DFT results

Within GGA-PBE, Mo (space group Im-3m) is found to have a conventional cell volume (2 atoms) of 31.58 Å³.
Within r2SCAN+rVV10, CdBe$_4$Te$_5$ (space group I-4m2) is found to have a cell volume of 491.4 Å³ and a number of formula units Z of 2.
Within PBE+D3, BiSb (space group P6$_3$mc) is found to have a volume of the unit cell of 165.5 Å³ and a number of atoms in the cell of 4.
CsFeGaF$_6$ (space group P312) was studied in GGA-PBEsol, where its cell volume equals 160.6 Å³ and its number of formula units Z equals 1.
Within LDA, NbInF3 (space group Pm-3m) is found to have a cell volume V (5 atoms) of 74.03 Å³.
Within r2SCAN+rVV10, VCl2F2 (space group P2/c) is found to have a volume of the conventional unit cell (10 atoms) of 188.9 Å³.
Fe$_2$PdAl$_2$B$_2$ (space group Cmmm) was studied in r²SCAN, where its volume of the unit cell equals 147.7 Å³ and its number of atoms in the cell equals 14.
CdIn$_2$Se$_4$ (space group Aem2) was studied in GGA-PBEsol, where its volume of the conventional unit cell equals 789.9 Å³ and its number of atoms in the cell equals 28.
Within PET-MAD-S 1.6+D3(BJ) (machine-learned potential), Ga1 Na1 Te2 (space group I-42d) is found to have a conventional cell volume (Z = 4) of 525.3 Å³.
Within PET-OMAD-S (machine-learned potential), TiSi (space group Cmmm) is found to have a unit-cell volume of 56.35 Å³, a number of formula units Z of 2 and a volume per atom of 14.09 Å³.
Ga$_2$AlSb$_3$ (space group C222$_1$) was studied in vdW-DF-cx, where its unit cell volume (24 atoms) equals 712.2 Å³.
Within r2SCAN+SOC, Sr$_2$Hg$_2$InGa$_5$ (space group C2) is found to have a cell volume of 462.0 Å³ and a number of formula units Z of 2.